Computed values

Calculations on a sheet of 1T-TiSe2 (P-3m1) (2 layers) with PBE+D3(BJ) yield an energy of cleavage of 0.59 J m⁻².
Calculations on a sheet of 2H-WSSe (P63mc) (4L) with PBE+D3(BJ) yield an energy of cleavage of 0.68 J m⁻².
Calculations on a sheet of α-vanadium(V) oxide (2L) with r2SCAN+rVV10 yield an energy of cleavage of 0.51 J m⁻².
Calculations on a sheet of 3R-tungsten disulfide (R3m) (3L) with PBE+D3(BJ) yield an energy of cleavage of 0.59 J m⁻².